DFT results

When monoclinic hafnium tantalum carbide (HfTa₅C₅) [C2/m, no. 12] is calculated with r2SCAN meta-GGA, the colour parameter L* is 76, the a* value is -2, the b* is 2 and the metric chroma C*ab is 3.
When Ti2Zn5Al [Pbam] is calculated with r2SCAN meta-GGA, the colour parameter L* is 74, the a* value is -2, the b* is 8 and the metric chroma C*ab is 8.
We ran r2SCAN meta-GGA on cubic intermetallic Ti₂NiIr [Fm-3m, no. 225] and found that its colour parameter L* is 72, its a* value is -4, its b* is -8 and its metric chroma C*ab is 8.
When orthorhombic barium nickel antimonide (BaNi₅Sb₃) [Cmcm, no. 63] is calculated with r2SCAN meta-GGA, the colour parameter L* is 77, the a* value is 0.00, the b* is 18 and the metric chroma C*ab is 18.
When tetragonal intermetallic RhAuZn₂ [I4/mmm, no. 139] is calculated with r2SCAN meta-GGA, the colour parameter L* is 77, the a* value is 3, the b* is 8 and the metric chroma C*ab is 9.
When Y2MgRh5B2 [P4/mbm] is calculated with r2SCAN meta-GGA, the colour parameter L* is 76, the a* value is 1, the b* is 4 and the metric chroma C*ab is 4.
When cubic intermetallic ScCuAgGa [F-43m, no. 216] is calculated with r2SCAN meta-GGA, the colour parameter L* is 79, the a* value is -2, the b* is 14 and the metric chroma C*ab is 14.
When hexagonal intermetallic Ba₂Sr₃InAl₅ [P-6m2, no. 187] is calculated with r2SCAN meta-GGA, the colour parameter L* is 77, the a* value is 0.00, the b* is 5 and the metric chroma C*ab is 5.
We ran r2SCAN meta-GGA on orthorhombic intermetallic InGa₆Sn [Amm2, no. 38] and found that its colour parameter L* is 94, its a* value is 0.00, its b* is -2 and its metric chroma C*ab is 2.
We ran r2SCAN meta-GGA on tetragonal palladium tin antimonide (Pd₇SnSb₂) [I4/mmm, no. 139] and found that its colour parameter L* is 82, its a* value is -1, its b* is 8 and its metric chroma C*ab is 8.
When orthorhombic intermetallic Mg₂Pt₃In [Cmmm, no. 65] is calculated with r2SCAN meta-GGA, the colour parameter L* is 78, the a* value is 4, the b* is 0.00 and the metric chroma C*ab is 4.
When tetragonal intermetallic Mg₃TiIr₄ [P4/mmm, no. 123] is calculated with r2SCAN meta-GGA, the colour parameter L* is 80, the a* value is -4, the b* is 3 and the metric chroma C*ab is 5.
When trigonal calcium europium copper antimonide (CaEuCu₂Sb₂) [P-3m1, no. 164] is calculated with r2SCAN meta-GGA, the colour parameter L* is 77, the a* value is -4, the b* is 2 and the metric chroma C*ab is 5.
We ran r2SCAN meta-GGA on monoclinic intermetallic TaNb [P2₁/m, no. 11] and found that its colour parameter L* is 74, its a* value is 4, its b* is -3 and its metric chroma C*ab is 5.
We ran r2SCAN meta-GGA on orthorhombic intermetallic Pd₅Zn [Cmmm, no. 65] and found that its colour parameter L* is 85, its a* value is 1, its b* is 4 and its metric chroma C*ab is 4.
We ran r2SCAN meta-GGA on tetragonal lanthanum ruthenium rhodium germanide (La₂Ru₃RhGe₄) [P-4m2, no. 115] and found that its colour parameter L* is 74, its a* value is -3, its b* is 8 and its metric chroma C*ab is 9.